Simulation summary

anatase TiO2 in I41/amd, H–Al complex (H_i–Al_Ti) / hybrid DFT (HSE06) (remark: shallow levels aren't counted) / highest stable q 1 e / lowest stable net charge 0 e
m-ZrO2, Si–Nb complex (Si_Zr–Nb_Zr) / hybrid DFT (HSE06) (remark: shallow levels aren't counted) / highest stable q 2 e / lowest stable net charge -3 e
B1 MgO, Ti at the Mg position (Ti_Mg) / hybrid DFT (HSE06) (remark: shallow levels aren't counted) / highest stable q 2 e / lowest stable net charge 0 e
HfZrO4 in Pc, Ga–Al complex (Ga_Hf–Al_Hf), an ordered alloy / hybrid DFT (HSE06) (remark: the host may rearrange around Al_Hf–Ga_Hf(0); shallow levels aren't counted) / highest stable q 0 e
zinc-blende ZnTe, vacancy–N complex (v_Te–N_Te) / hybrid DFT (HSE06) (remark: N_Te–v_Te can rearrange into a lower defect; shallow levels aren't counted) / highest stable q 1 e
β-Ga2O3, Ti–Al complex (Ti_Ga–Al_Ga) / hybrid DFT (HSE06) (remark: shallow levels aren't counted) / highest stable q 1 e / lowest stable net charge 0 e
4H-SiC, B–B complex (B_Si–B_Si) / hybrid DFT (HSE06) (remark: shallow levels aren't counted) / highest stable q 0 e / lowest stable net charge -2 e
quartz-type GeO2, Hf–F complex (Hf_Ge–F_O) / hybrid DFT (HSE06) (remark: shallow levels aren't counted) / highest stable q 1 e
α-Ge, N–B complex (N_Ge–B_Ge) / hybrid DFT (HSE06) (remark: shallow levels aren't counted) / highest stable q 0 e / lowest stable net charge -4 e
θ-Al2O3 in C2/m, Mg at the Al position (Mg_Al) / hybrid DFT (HSE06) (remark: shallow levels aren't counted) / highest stable q 1 e / lowest stable net charge -1 e
hexagonal GaN, Zn–F complex (Zn_Ga–F_N) / hybrid DFT (HSE06) (remark: shallow levels aren't counted) / highest stable q 1 e / lowest stable net charge -1 e
monoclinic HfO2, Si–Al complex (Si_Hf–Al_Hf) / hybrid DFT (HSE06) (remark: the host may rearrange around Al_Hf–Si_Hf(+2); shallow levels aren't counted) / highest stable q 2 e
zircon-type HfSiO4, La–F complex (La_Hf–F_O) / hybrid DFT (HSE06) (remark: shallow levels aren't counted) / highest stable q 1 e
zinc-blende BN, Mg–C complex (Mg_B–C_N) / hybrid DFT (HSE06) (remark: shallow levels aren't counted) / highest stable q 1 e / lowest stable net charge -2 e